Calculated properties

KTlS in P3m1 | PBEsol+D3(BJ) | lowest optical phonon at the zone centre (negative if imaginary): 98.84 cm⁻¹
ordered AlAs<sub>0.25</sub>Sb<sub>0.75</sub> in Amm2, No. 38 | PET-OMat-S (machine-learned potential) | lowest optical phonon at the zone centre (negative if imaginary): 44.57 cm⁻¹ | mean lattice thermal conductivity at 300 K: 28.54 W/(m K) | mean lattice thermal conductivity at 300 K with a single isotope of each element: 29.07 W/(m K)
lanthanum copper manganese germanide LaCuMnGe<sub>2</sub> in I-4m2, No. 119 | r2SCAN | lowest optical phonon at the zone centre (negative if imaginary): 80.50 cm⁻¹
ZrSe<sub>2</sub>I<sub>2</sub> in C2/m, No. 12 | PET-OMat-S+D3(BJ) (machine-learned potential) | lowest optical phonon at the zone centre (negative if imaginary): 46.38 cm⁻¹
ordered Al<sub>0.25</sub>In<sub>0.75</sub>N in Pm-3m, No. 221 | LDA | lowest optical phonon at the zone centre (negative if imaginary): -228.4 cm⁻¹
manganese aluminum germanide Mn<sub>2</sub>AlGe in I4mm, No. 107 | SevenNet-l3i5 (machine-learned potential) | lowest optical phonon at the zone centre (negative if imaginary): 79.02 cm⁻¹
Ni-Cu-In compound Ni<sub>2</sub>CuIn in P4/mmm, No. 123 | HSE12s | lowest optical phonon at the zone centre (negative if imaginary): 117.2 cm⁻¹
AlYZnSeTe<sub>3</sub> in P1, No. 1 | MACE-MPA-0 (machine-learned potential) | lowest optical phonon at the zone centre (negative if imaginary): 47.62 cm⁻¹
Al-Rh-Ga compound Al<sub>3</sub>RhGa<sub>2</sub> in Immm, No. 71 | HSE06 | lowest optical phonon at the zone centre (negative if imaginary): 60.73 cm⁻¹
MoSi2-type Ti2Zn in I4/mmm | HSE06 | lowest optical phonon at the zone centre (negative if imaginary): 194.5 cm⁻¹
AuAsTe in Cm, No. 8 | rVV10 | lowest optical phonon at the zone centre (negative if imaginary): 49.86 cm⁻¹
Sc<sub>3</sub>SeTe<sub>2</sub> in Immm, No. 71 | MACE-MPA-0 (machine-learned potential) | lowest optical phonon at the zone centre (negative if imaginary): 34.38 cm⁻¹